DFT results

Compound & Symmetry & Method & Result \\
\hline
ilmenite-type MgGeO3 & - & LDA & unit cell volume (hexagonal axes) 285.1 Å³; number of atoms in the cell 30 \\
orthorhombic ScGa2 & Cmcm, orthorhombic & r²SCAN & volume of the conventional unit cell (12 atoms) 220.8 Å³; volume per atom 18.40 Å³ \\
Heusler Rh2ZrSn & Fm-3m, cubic & PBE & unit cell volume (Z = 4) 278.2 Å³; volume per atom 17.39 Å³ \\
monoclinic Ga5AlSb4As2 & Cm, monoclinic & r²SCAN & cell volume 644.1 Å³; number of formula units Z 2 \\